First-principles data

Q: What does DFT-PBEsol give for Sn₂Si₅Ge in Pm?
A: The cell volume V is 188.4 Å³, the number of formula units Z is 1 and the volume per atom is 23.55 Å³.

Q: What does SevenNet-l3i5 (machine-learned potential) give for rock-salt LiCl in Fm-3m?
A: The cell volume (8 atoms) is 137.2 Å³.

Task: estimate the DFT-PBEsol result for Hf2Ti3MoN6 in P-3m1.
Answer: cell volume V 121.3 Å³ and number of formula units Z 1

Q: What does PET-OMat-S (machine-learned potential) give for RuRhNi₃ in Cm?
A: The unit cell volume is 120.5 Å³ and the number of atoms in the cell is 10.

Task: estimate the DFT-PBEsol result for Cu₆Al in R3̄.
Answer: unit cell volume (hexagonal axes) 247.0 Å³ and number of formula units Z 3

Task: estimate the DFT-r2SCAN result for BaNH in Pnma.
Answer: conventional cell volume (Z = 4) 213.0 Å³

Q: What does DFT-PBEsol give for Fe₃CoMnNi in P4mm?
A: The unit-cell volume (6 atoms) is 65.26 Å³ and the volume per atom is 10.88 Å³.

Q: What does DFT-PBE give for TaNbN2 in Imm2?
A: The cell volume V (16 atoms) is 175.0 Å³.